B2 RhGa by r2SCAN+rVV10 → volume of the unit cell 26.82 Å³, number of atoms in the cell 2, volume per atom 13.41 Å³
Ba2AgS2Br2 (I4/mmm) by r2SCAN+rVV10 → unit-cell volume (Z = 2) 407.0 Å³
SrCaAl2Si2O8F2 (C2) by PBEsol → cell volume V 355.1 Å³, number of atoms in the cell 32
Mg$_{3}$CrN$_{4}$ (Pmn2$_{1}$) by r2SCAN → cell volume V 191.7 Å³, number of formula units Z 2
Ir$_{3}$PdGeSi$_{3}$ (Pm) by PBEsol → volume of the unit cell 116.5 Å³, number of formula units Z 1
ZnTi3B4 (Pmmm) by r2SCAN → unit-cell volume 80.96 Å³, number of formula units Z 1
In$_{4}$AlSb$_{3}$P$_{2}$ (Cm) by r2SCAN → unit cell volume 597.9 Å³, number of formula units Z 2
TiGe$_{2}$O$_{6}$ (C2) by MACE-MPA-0+D3(BJ) (machine-learned potential) → unit-cell volume 275.3 Å³, number of formula units Z 2